DFT results

LiCuMg₃S₄ (R3m) was studied in DD-r²SCANH with spin-orbit coupling, where its calculated bandgap energy equals 3.50 eV.
HfZrTiTe₆ (P312) was studied in rVV10, where its N(E) within ~0.4 eV of EF equals 0.482 states/eV per atom and its maximum phonon frequency at Γ (simulation cell) equals 212.9 cm⁻¹.
CrB(021) [Cmcm] on top of CaCO₃(101̄4) [R3̄c] was studied in r²SCAN+rVV10 (remark: this method failed a lab check: work of separation), where its ideal work of separation equals 0.72 J/m2.
Sr₃CaFe₄O₁₂ (Amm2) was studied in r2SCAN meta-GGA, where its V/N equals 11.0 Å3/atom.
Within MACE-MPA-0 (machine-learned potential), Ba3Cu2Cd2As4 (P-3m1) is found to have a lowest zone-center optical phonon frequency (negative if imaginary) of 36.34 cm⁻¹.
Cd2SnGeP4 (I-4) was studied in r2SCAN meta-GGA, where its max. principal κL (300 K, BTE, r2SCAN) equals 13.96 W m⁻¹ K⁻¹ and its lattice thermal conductivity enhancement on isotopic purification at 300 K (r2SCAN) equals 4.4 %.
RhAg (Pm3̄m) was studied in optB88-vdW, where its V/N equals 16.2 Å3/atom.
Within PBE0, NaLiAu₂F₈ (C2/m) ((001) biaxial strain, ε = +3.6%) is found to have a lowest zone-center optical phonon frequency (negative if imaginary) of -115.4 cm⁻¹.